1. NaTlCd2Cl6 [C2/c]: r²SCAN+rVV10 field gradient Vzz (Cd) -7.20 ×10²¹ V/m², field gradient's asymmetry (Cd) 0.61
2. La-Zn-Al compound La2Zn3Al [Fmmm]: DFT (r2SCAN) field gradient Vzz (Al) 1.48 ×10²¹ V/m², field gradient's asymmetry (Al) 0.27, quadrupole coupling size (Al) 5.25 MHz, highest NQR line (Al) 1.55 MHz
3. Sc2ZrGaO [P4/mmm]: DFT (r2SCAN) field gradient Vzz (Sc) 4.05 ×10²¹ V/m², field gradient's asymmetry (Sc) 0.92, quadrupole coupling size (Sc) 21.5 MHz, highest NQR line (Sc) 4.20 MHz, field gradient Vzz (Zr) -2.34 ×10²¹ V/m², field gradient's asymmetry (Zr) 0.00
4. Zr-Ti-Fe compound ZrTi2Fe9 [R-3m]: DFT (r2SCAN) field gradient Vzz (Zr) 7.57 ×10²¹ V/m², field gradient's asymmetry (Zr) 0.00, quadrupole coupling size (Zr) 32.2 MHz, highest NQR line (Zr) 9.67 MHz, field gradient Vzz (Ti) 0.27 ×10²¹ V/m², field gradient's asymmetry (Ti) 0.00
5. Sr4BiTe2Br [I4/mmm]: r²SCAN+rVV10 field gradient Vzz (Bi) -10.9 ×10²¹ V/m², field gradient's asymmetry (Bi) 0.00, quadrupole coupling size (Bi) 111 MHz, highest NQR line (Bi) 18.5 MHz, field gradient Vzz (Te) 1.36 ×10²¹ V/m², field gradient's asymmetry (Te) 0.00
6. barium tin nitride (Ba2SnN2) [Cmce]: DFT (r2SCAN) field gradient Vzz (Sn) 24.6 ×10²¹ V/m², field gradient's asymmetry (Sn) 0.23
7. Mg-Hf compound MgHf8 [I4/mmm]: DFT (r2SCAN) field gradient Vzz (Mg) -0.33 ×10²¹ V/m², field gradient's asymmetry (Mg) 0.00, quadrupole coupling size (Mg) 1.58 MHz, highest NQR line (Mg) 0.475 MHz
8. Mn3BrCl7 [P3m1]: r²SCAN+U+rVV10 field gradient Vzz (Mn) -1.12 ×10²¹ V/m², field gradient's asymmetry (Mn) 0.20, quadrupole coupling size (Mn) 8.93 MHz, highest NQR line (Mn) 2.66 MHz, field gradient Vzz (Br) -2.86 ×10²¹ V/m², field gradient's asymmetry (Br) 0.00
9. Mg-Ni-In compound Mg2Ni2In [C2/c]: DFT (r2SCAN) field gradient Vzz (Mg) 1.09 ×10²¹ V/m², field gradient's asymmetry (Mg) 0.60, quadrupole coupling size (Mg) 5.23 MHz, highest NQR line (Mg) 1.48 MHz, field gradient Vzz (Ni) -1.26 ×10²¹ V/m², field gradient's asymmetry (Ni) 0.51
10. Ti-Ir-Cu compound Ti4Ir3Cu [Fmmm]: DFT (r2SCAN) field gradient Vzz (Ti) 0.67 ×10²¹ V/m², field gradient's asymmetry (Ti) 0.64, quadrupole coupling size (Ti) 3.99 MHz, highest NQR line (Ti) 0.818 MHz, field gradient Vzz (Cu) 3.74 ×10²¹ V/m², field gradient's asymmetry (Cu) 0.27
11. Ce-Ir-In compound CeIrIn2 [Cmcm]: DFT (r2SCAN) field gradient Vzz (In) 8.56 ×10²¹ V/m², field gradient's asymmetry (In) 0.19, quadrupole coupling size (In) 160 MHz, highest NQR line (In) 26.6 MHz
12. BaYAgSe3 [Cmcm]: r²SCAN+rVV10 field gradient Vzz (Ag) 2.22 ×10²¹ V/m², field gradient's asymmetry (Ag) 0.97, field gradient Vzz (Ba) -0.61 ×10²¹ V/m², field gradient's asymmetry (Ba) 0.72, quadrupole coupling size (Ba) 3.46 MHz, highest NQR line (Ba) 1.87 MHz